Calculated properties

[SevenNet-l3i5 (machine-learned potential)] As3 Be2 N1 Si2 (space group C2): unit cell volume = 253.9 Å³, number of formula units Z = 2, volume per atom = 15.87 Å³
[r2SCAN+rVV10] Hg1 Rb2 Se4 Sn1 (space group I-42m): unit-cell volume (16 atoms) = 480.0 Å³
[DFT (r2SCAN)] wurtzite-stannite Cu2ZnGeS4: volume of the unit cell = 296.5 Å³, number of atoms in the cell = 16
[PET-OMat-S (machine-learned potential)] Cl3 Cu1 Rb1 (space group I4/mcm): unit-cell volume (Z = 4) = 519.8 Å³, volume per atom = 25.99 Å³
[vdW-DF3-opt1] Al1 Hf1 Pt1 Rh1 (space group I-4m2): unit cell volume (8 atoms) = 124.9 Å³, volume per atom = 15.61 Å³
[DFT (r2SCAN)] HfMnNi4Ga2 (space group R-3m): cell volume V (hexagonal axes) = 308.9 Å³, number of atoms in the cell = 24, volume per atom = 12.87 Å³
[DFT (r2SCAN)] ordered MoGe0.5Si1.5 (space group P4/nmm): unit-cell volume = 165.2 Å³, number of atoms in the cell = 12
[EAM (force field)] Co2 Pt3 (space group Fmmm): unit cell volume = 266.3 Å³, number of formula units Z = 4
[DFT (r2SCAN)] Hg2 Mg2 S5 Zn1 (space group R3m): unit cell volume (hexagonal axes) = 700.2 Å³, number of atoms in the cell = 30, volume per atom = 23.34 Å³
[rev-vdW-DF2] Cl6 In1 Lu1 (space group C2/m): cell volume V (32 atoms) = 879.4 Å³
[DFT (r2SCAN)] Ga1 Li1 O4 Tl4 (space group I-4): unit cell volume (Z = 2) = 379.2 Å³, volume per atom = 18.96 Å³
[DFT (r2SCAN)] gamma-MgAgSb: unit cell volume (Z = 4) = 295.3 Å³
[hybrid DFT (HSE06)] Cs2 Ge1 Hg1 Se4 (space group I-42m): unit cell volume (16 atoms) = 539.5 Å³, volume per atom = 33.72 Å³
[DFT (LDA)] Cr3Si-type Nb3Pt: unit-cell volume (Z = 2) = 131.9 Å³
[DFT (LDA)] N2 Sc1 Ti1 (space group Pmmn): cell volume V (8 atoms) = 78.89 Å³
[DFT (r2SCAN)] Ca3P2 (space group P-3m1): cell volume V = 133.1 Å³, number of atoms in the cell = 5, volume per atom = 26.61 Å³